| compound | space group | system | theory | lowest optical phonon frequency at Γ (imaginary shown as negative) [cm⁻¹] |
|---|---|---|---|---|
| tin disulfide (SnS$_2$) | No. 72 | - | LDA | 57.72 |
| Ti$_5$Si | No. 155 | - | PET-OMat-S (machine-learned potential) | 136.7 |
| K2HgPbO4 | P2/m | - | PBEsol | 50.77 |
| MgZn$_2$SSe$_2$ | No. 119 | - | BEEF-vdW | 61.33 |
| Cd$_3$HgTe$_4$ | No. 160 | at p = 2 GPa | HSE06 | 20.12 |
| Ba2RuRhGe2 | P-4m2 | +1% uniaxial strain along [100] | r2SCAN | 62.61 |
| Ca$_2$Au$_3$Si | No. 166 | - | HSE06 | 30.57 |
| Fe3CoMn2 | P4/mmm | at 2.5 GPa | MEAM (force field) | 76.12 |